Crystal & Symmetry & Case & Functional & Result \\
\hline
BaSr$_3$Ti$_4$O$_{12}$ & I4mm & silver interstitial & r2SCAN, against HSE06's band edges & min(E$_T$ − E$_V$, E$_C$ − E$_T$) for the deepest defect level 1.47 eV \\
InGa$_3$Sb$_4$ & P-43m & hydrogen interstitial & r2SCAN+rVV10, against HSE06's band edges & min(E$_T$ − E$_V$, E$_C$ − E$_T$) for the deepest defect level 0.17 eV; depth of the donor charge transition level from the CBM 0.17 eV; acceptor level above the VBM 0.36 eV; formation energy of H_i⁺ at the VBM 1.64 eV \\
Hf$_3$ZrO$_8$ & P-1 & magnesium interstitial & r2SCAN, against HSE06's band edges & min(E$_T$ − E$_V$, E$_C$ − E$_T$) for the deepest defect level 0.92 eV \\
Cs$_3$CaSn$_2$Br$_9$ & P-3c1 & hydrogen interstitial & r2SCAN+rVV10, against HSE06's band edges & min(E$_T$ − E$_V$, E$_C$ − E$_T$) for the deepest defect level 0.78 eV; depth of the donor charge transition level from the CBM 1.98 eV; acceptor level above the VBM 0.78 eV \\